{"compound": "AgCa", "space_group": "Cmcm, no. 63", "method": "r2SCAN meta-GGA", "lowest optical phonon frequency at Γ (imaginary shown as negative) [cm⁻¹]": 77.20}
{"compound": "Fe5NiSi2", "space_group": "P-4m2, no. 115", "method": "r2SCAN meta-GGA", "DOS at the Fermi level [per eV per atom]": 0.59}
{"compound": "CaSc3S4", "space_group": "Cmmm", "method": "r2SCAN meta-GGA", "remark": "metallic, and in good metals electrons carry most of the heat", "B/G": 1.59, "P-wave velocity VP [km s⁻¹]": 7.14, "transverse sound velocity [km s⁻¹]": 4.17, "average sound velocity [km s⁻¹]": 4.63, "characteristic Debye temperature Θ [K]": 519, "κL,min [W/m·K]": 1.2}
{"compound": "CuMnNi2", "space_group": "P4/mmm, no. 123", "method": "r2SCAN meta-GGA", "L*": 83, "colour parameter a*": 1, "CIELAB yellow-blue coordinate b*": 3, "chroma C*": 3}
{"compound": "InS", "space_group": "Pnnm, no. 58", "system": "Co-for-In substitution (Co_{In})", "method": "r2SCAN, against HSE06's band edges", "defect donor level below the conduction band edge [eV]": 1.78, "acceptor transition level relative to the valence band maximum [eV]": 0.76, "deepest defect level measured from the nearest band edge [eV]": 0.76}
{"compound": "NTa2Zr", "space_group": "P4/nmm, no. 129", "method": "r2SCAN meta-GGA", "density ρ [g/cm3]": 12.59, "formation energy ΔEcp relative to the most competing phases [meV atom⁻¹]": 36, "E_coh per atom [eV/atom]": 7.54, "density of states at the Fermi level [per eV per atom]": 0.62}
{"compound": "ZrS", "space_group": "P4/nmm", "system": "(100) surface, 5.4 Å film", "method": "r2SCAN meta-GGA", "remark": "doubtful: the cell's symmetry or starting geometry may have kept it from a lower structure", "N(E) within ~0.2 eV of EF [states/eV per atom]": 0.960}
{"compound": "As2Cd", "space_group": "I4122, no. 98", "system": "Te-for-As substitution (Te_{As}), in the growth limit that most favours this defect", "method": "r2SCAN+rVV10 with HSE06 band edges", "remark": "further charges may be stable", "formation energy with the Fermi level at midgap [eV]": 0.68}
{"compound": "CuPSn", "space_group": "P-62m, no. 189", "method": "HSE06 hybrid DFT", "E_form [eV/atom]": 0.2}
{"compound": "CS2Y4", "space_group": "Cmmm, no. 65", "system": "(010)-oriented surface, Y2C termination above Y", "method": "r2SCAN meta-GGA", "work function φ [eV]": 2.6}
{"compound": "OSZn2", "space_group": "I-42d, no. 122", "method": "HSE06 hybrid DFT", "ion-clamped dielectric constant": 4.75, "n": 2.18, "birefringence": 0.009, "optical reflectivity at photon energies below Eg": 0.138, "optical polarizability [Å³ per formula unit]": 8.07}
{"compound": "Cu2S2SiTe2Zn", "space_group": "C2, no. 5", "system": "vanadium-for-Zn substitution", "method": "r2SCAN with HSE06 band edges", "N_unpaired (q = +1)": 2, "N_unpaired (q = 0)": 3}
{"compound": "Cl12HgMn5", "space_group": "C2/m, no. 12", "method": "r2SCAN+U+rVV10", "me* [m₀]": 2.60}
{"compound": "Bi2O6W", "space_group": "C2/m, no. 12", "system": "(20-1)-oriented surface, O termination above O and Bi, from the bulk band edges", "method": "HSE06 hybrid DFT", "surface ionisation energy [eV]": 7.5}
{"compound": "AmI4La", "space_group": "C2/c, no. 15", "method": "r2SCAN+rVV10", "valence-band separation Ev1 − Ev2 within the VBM spin channel [eV]": 0.00}
{"compound": "CMoNTi", "space_group": "P2/m, no. 10", "method": "PET-OMat-S (machine-learned potential)", "lowest optical phonon frequency at Γ (imaginary shown as negative) [cm⁻¹]": -254.0}